First-principles data

crystal; symmetry; case; theory; remark; result; measured
La4Se3S3; Pmc21; -; r2SCAN+SOC; -; mean atomic volume 26.9 Å³/atom; -
c-elemental silicon; -; Pt–Te defect pair (Pt(Si)–Te(Si)); DFT-HSE06; -; "total magnetization for charge state q = +2 0 μ_B; total magnetization for charge state q = +1 1 μ_B"; -
SnSi4O9; C2; -; G0W0+BSE; -; "EB of the lowest-lying direct exciton 0.762 eV; lowest optically allowed excitonic transition energy 4.556 eV; BSE refractive index at 589 nm 1.911"; -
Na2MgCl4; Pbam; -; DFT-r2SCAN; -; "ε∞ 2.57; ionic dielectric constant 4.33; n 1.60; optical birefringence 0.017; electronic zero-frequency reflectivity R(0) 0.054; electronic contribution to the polarizability 12.7 Å³ per formula unit"; refractive index 1.6 (at 589 nm, greatest principal value)
PbMg2ZnSeTe3; Amm2; -; DFT-HSE06; -; "theoretical minimum vertical band gap 1.573 eV; directional harmonic mean hole mass ⟨1/mh*⟩⁻¹ 0.363 m₀; VRH shear modulus G 20.83 GPa; polycrystalline Young's modulus (Hill) 53.67 GPa; polycrystalline Poisson's ratio ν (Hill average) 0.288; longitudinal acoustic velocity (polycrystalline average) 3.406 km/s"; -
wurtzite aluminium nitride; P63mc; interstitial Na, under the most favorable growth conditions for the defect; r2SCAN with HSE06 band edges; further charges may be stable; formation energy for EF in the middle of the band gap 4.61 eV; -
La2NiRhSn4; Amm2; 119Sn Mössbauer spectroscopy; DFT-r2SCAN; -; average isomer shift relative to CaSnO3 or SnO2 1.79 mm/s; -
Nb2MoPd; P4/mmm; -; DFT-r2SCAN; -; "CIELAB lightness 82; CIE a* -1; CIE b* -2; C* 2"; -
Li2O; P42/mnm; -; DFT-PBEsol; -; ΔEf -1.82 eV/atom; Li2O (Fm-3m): formation enthalpy -596 kJ/mol, or -2.06 eV/atom (298 K)
BaY2S4; Pnma; at 300 K; r2SCAN+rVV10; -; "phonon frequency below which 50% of the heat is carried for a grain size of 100 nm 63 cm^-1; phonon frequency below which 90% of the heat is carried for a grain size of 100 nm 136 cm^-1"; -
AgGaGe2Se6; Cc; -; r2SCAN+rVV10; -; energy spacing of the two uppermost valence bands 0.00 eV; -
Zr3Te; I-4; T/K = 300; DFT-r2SCAN; -; "cutoff frequency for 50% of the phonon heat transport 41 cm^-1; cutoff frequency for 90% of the phonon heat transport 113 cm^-1"; -